First-principles data

A nearest-neighbor F<sub>O</sub>–F<sub>i</sub> pair in bixbyite indium oxide (Ia-3) was studied in HSE (remark: F_i can rearrange into a lower defect), where its binding energy (positive if they attract) (Fermi level at mid-gap) equals 0.87 eV, its binding energy (positive if they attract) (Fermi level at the conduction band's bottom) equals 0.87 eV and its binding energy (positive if they attract) (between neutral defects) equals 2.48 eV.
Within HSE, a nearest-neighbor Nb<sub>Ti</sub>–v<sub>Ti</sub> pair in anatase (titanium dioxide) (remark: the host may rearrange around Nb_Ti–v_Ti(+1); the host may rearrange around v_Ti(0)) is found to have a binding energy (positive if they attract) (Nb_Ti(+1) + v_Ti(0) → Nb_Ti–v_Ti(+1)) of 0.35 eV.
A nearest-neighbor Ca<sub>Ga</sub>–Li<sub>Ga</sub> pair in wurtzite gallium nitride (P6<sub>3</sub>mc) was studied in HSE (remark: the host may rearrange around Ca_Ga–Li_Ga(+1)), where its binding energy (positive if they attract) (Ca_Ga(0) + Li_Ga(+1) → Ca_Ga–Li_Ga(+1)) equals 1.71 eV.
Within HSE, a nearest-neighbor Mg<sub>Sc</sub>–H<sub>i</sub> pair in bixbyite scandium oxide is found to have a binding energy (positive if they attract) (Mg_Sc(0) + H_i(+1) → Mg_Sc–H_i(+1)) of 0.24 eV, a binding energy (positive if they attract) (Mg_Sc(-1) + H_i(+1) → Mg_Sc–H_i(0)) of 0.55 eV and a binding energy (positive if they attract) (Mg_Sc(-1) + H_i(-1) → Mg_Sc–H_i(-2)) of -0.20 eV.
A nearest-neighbor Ga<sub>Zr</sub>–Sr<sub>Zr</sub> pair in m-zirconia was studied in PBE0, where its binding energy (positive if they attract) (Ga_Zr(-1) + Sr_Zr(-2) → Ga_Zr–Sr_Zr(-3)) equals 0.13 eV.
Within HSE, a nearest-neighbor N<sub>S</sub>–H<sub>i</sub> pair in tungstenite (tungsten disulfide) (P6<sub>3</sub>/mmc) is found to have a binding energy (positive if they attract) (N_S(-1) + H_i(+1) → N_S–H_i(0)) of 3.01 eV.
Within r²SCAN, a nearest-neighbor Ca<sub>Hf</sub>–S<sub>O</sub> pair in m-hafnium oxide is found to have a binding energy (positive if they attract) (Ca_Hf(-2) + S_O(+4) → Ca_Hf–S_O(+2)) of 2.64 eV, a binding energy (positive if they attract) (Ca_Hf(-2) + S_O(+2) → Ca_Hf–S_O(0)) of 1.67 eV and a binding energy (positive if they attract) (Ca_Hf(-2) + S_O(0) → Ca_Hf–S_O(-2)) of 0.35 eV.
Within PBE0, a nearest-neighbor v<sub>O</sub>–v<sub>Zr</sub> pair in ordered Hf<sub>0.5</sub>Zr<sub>0.5</sub>O<sub>2</sub> (Pc) (alloy with ordered site occupancy) (remark: v_Zr can rearrange into a lower defect) is found to have a binding energy (positive if they attract) (v_O(+2) + v_Zr(-4) → v_O–v_Zr(-2)) of 3.02 eV, a binding energy (positive if they attract) (v_O(+1) + v_Zr(-4) → v_O–v_Zr(-3)) of 1.71 eV and a binding energy (positive if they attract) (v_O(0) + v_Zr(-4) → v_O–v_Zr(-4)) of 0.19 eV.